formula  symmetry  method  strain at the best match to diamond(001) that keeps its symmetry [%]  smallest cell that fits diamond(001) within 2% [Å²]  strain at the best simple match to diamond(001) that keeps its symmetry [%]  strain at the best simple match to diamond(001) [%]
AuNpN  P4/nmm  r2SCAN meta-GGA  8.8  32  8.8  8.8